At the PBEsol+D3 level, Rb$_{2}$MgCdF$_{6}$ [Fm$\bar{3}$m] (-1% equibiaxial strain in (001)) shows an electron effective mass m* of 0.49 m₀.
According to r2SCAN+rVV10, C$_{10}$H$_{12}$N$_{6}$O$_{4}$S$_{2}$ [P$\bar{1}$] has an electron effective mass m* of 4.20 m₀.
According to r2SCAN, Li$_{5}$NAt$_{2}$ [Immm] has an electron effective mass m* of 0.27 m₀.
According to PBEsol, Al$_{5}$PBi$_{2}$Sb$_{2}$ [I$\bar{4}$m2] has an electron effective mass m* of 0.05 m₀.
At the WC level, Na$_{3}$YCl$_{6}$ (sodium yttrium chloride) [R$\bar{3}$] (remark: doubtful) shows an electron effective mass m* of 2.68 m₀.
At the r2SCAN level, ordered In$_{0.25}$Ga$_{1.75}$O$_{3}$ [P$\bar{1}$] shows an electron effective mass m* of 0.26 m₀.
According to r2SCAN, Rb3La2YO6 [C2/m] has an electron effective mass m* of 0.68 m₀.
At the r2SCAN level, Ca2NpO5 [Cmcm] shows an electron effective mass m* of 5.40 m₀.
According to r2SCAN+rVV10, K4AuICl2 [P2/m] has an electron effective mass m* of 0.61 m₀.
At the PBEsol level, Ba3SrZn3Cl14 [P31m] shows an electron effective mass m* of 0.42 m₀.
According to mBJ, CaAgAuSiS4 [C2] has an electron effective mass m* of 0.40 m₀.
According to r2SCAN+rVV10, without spin-orbit coupling, over all directions, SrIn2O4 [Pnma] has an electron effective mass m* of 0.28 m₀.
According to r2SCAN+rVV10, without spin-orbit coupling, over all directions, Mg3In2AlP3Se3 [Pmn21] has an electron effective mass m* of 0.19 m₀.
At the r2SCAN+U+rVV10 level, MgCoCl$_{4}$ [P2/m] shows an electron effective mass m* of 42.00 m₀.
At the r2SCAN level, Pr$_{3}$TaO$_{7}$ [Cmcm] shows an electron effective mass m* of 2.70 m₀.
At the r2SCAN level, VBO$_{4}$ [P$\bar{1}$] shows an electron effective mass m* of 12.00 m₀.
At the LDA level, C8H6I4 [P-1] (at 1.5 GPa) (remark: doubtful) shows an electron effective mass m* of 3.02 m₀.
At the r2SCAN level, Na2ScH5 [P4/mmm] shows an electron effective mass m* of 0.92 m₀.
According to HSE12, CsRb$_{3}$Gd$_{4}$O$_{8}$ [R$\bar{3}$m] has an electron effective mass m* of 0.53 m₀.
At the LDA level, YOI [R-3m] (-2.4% biaxial strain in the (0001) plane) shows an electron effective mass m* of 1.26 m₀.
At the PBEsol level, RbLiGeF$_{6}$ [P312] shows an electron effective mass m* of 0.71 m₀.
According to r2SCAN, BaH$_{2}$TeO$_{2}$F$_{4}$ [Pmn2$_{1}$] (remark: doubtful) has an electron effective mass m* of 2.38 m₀.
At the r2SCAN level, KTlS [P3m1] shows an electron effective mass m* of 0.30 m₀.
According to r2SCAN+U, MnScF$_{5}$ [C2/c] has an electron effective mass m* of 4.10 m₀.
At the HSE06+D3 level, SiH$_{4}$ (silicon tetrahydride) [I$\bar{4}$3m] (under an applied pressure of 1 GPa) shows an electron effective mass m* of 0.82 m₀.
At the r2SCAN+U level, NiMoO$_{4}$·H$_{2}$O [C2/c] shows an electron effective mass m* of 3.20 m₀.
At the r2SCAN+rVV10 level, AsSe$_{2}$ [C2] shows an electron effective mass m* of 0.80 m₀.
According to r2SCAN, LiScHfS$_{4}$ [Imma] has an electron effective mass m* of 0.51 m₀.
At the r2SCAN level, CuInSeS [Pmm2] ((1+1) SL) (remark: doubtful: the gap is so narrow that the bands may be inverted) shows an electron effective mass m* of 0.07 m₀.
According to LDA, C$_{5}$H$_{5}$Cl$_{3}$Ti [P2$_{1}$/m] (under an applied pressure of 0.5 GPa) (remark: doubtful) has an electron effective mass m* of 3.86 m₀.
According to r2SCAN, CdVO$_{3}$Cl [Pnma] has an electron effective mass m* of 8.40 m₀.
According to r2SCAN+rVV10, C$_{18}$H$_{26}$CuN$_{4}$O$_{8}$S$_{2}$ [P$\bar{1}$] has an electron effective mass m* of 35.00 m₀.